Calculated properties

α-GaF3 was studied in AM05, where its unit-cell volume (hexagonal axes, Z = 6) equals 295.0 Å³ and its volume per atom equals 12.29 Å³. Al2Ti2O7 (C2/m) was studied in r2SCAN meta-GGA (remark: doubtful), where its unit-cell volume (22 atoms) equals 251.1 Å³ and its volume per atom equals 11.41 Å³. Within MACE-MPA-0 (machine-learned potential), Co4As4Te3Se (R3) is found to have a unit-cell volume (hexagonal axes, 36 atoms) of 645.6 Å³ and a volume per atom of 17.93 Å³. Within GGA-PBE, fcc Sn is found to have a unit-cell volume (4 atoms) of 113.6 Å³ and a volume per atom of 28.40 Å³. Within GGA-PBEsol, SnSi3 (P3m1) is found to have a unit-cell volume (4 atoms) of 93.02 Å³. Rh2AgZn3 (Cmmm) was studied in r2SCAN meta-GGA, where its unit-cell volume equals 166.7 Å³ and its number of atoms in the cell equals 12. Within r2SCAN+D3(BJ), ZnF2 (R-3m) is found to have a unit-cell volume (hexagonal axes) of 102.6 Å³ and a number of formula units Z of 3. FeSi-type CoSi was studied in GFN1-xTB (tight binding), where its unit-cell volume (Z = 4) equals 91.96 Å³ and its volume per atom equals 11.49 Å³.